Simulation summary

formula, symmetry, theory, result
MgZn5O6, "C222, orthorhombic", PET-OMAD-S (machine-learned potential), unit-cell volume 283.6 Å³; number of atoms in the cell 24
SnSi, "Imm2, orthorhombic", DFT-r2SCAN, unit-cell volume 229.1 Å³; number of formula units Z 4
NaBiTe2, "R-3m, rhombohedral", DFT-HSE06, unit-cell volume (hexagonal axes) 393.0 Å³; number of formula units Z 3
antiperovskite Mg3NAs, "Pm-3m, cubic", DFT-r2SCAN, unit-cell volume (5 atoms) 73.95 Å³
FeCoNi2, "Pmmm, orthorhombic", EAM (force field), unit-cell volume (4 atoms) 44.46 Å³
ZrNiGe half-Heusler, -, DFT (LDA), unit-cell volume (12 atoms) 191.3 Å³
plutonium(III) oxide, "P-3m1, trigonal", LDA+U, unit-cell volume 70.74 Å³; number of atoms in the cell 5
BaPbPBr, Pmm2, PBEsol+D3(BJ), unit-cell volume 166.6 Å³; number of atoms in the cell 4
CuIn2PSe2, "I-4m2, tetragonal", HSE06+D3, unit-cell volume 289.1 Å³; number of atoms in the cell 12
zinc molybdate, "C2/m, monoclinic", DFT-HSE06, unit-cell volume 651.8 Å³; number of atoms in the cell 48
NiCuTe, "P4/nmm, tetragonal", HISS, unit-cell volume 94.93 Å³; number of formula units Z 2
Ta2W4Ti, R-3m, DFT-r2SCAN, "unit-cell volume (hexagonal axes, Z = 3) 345.1 Å³"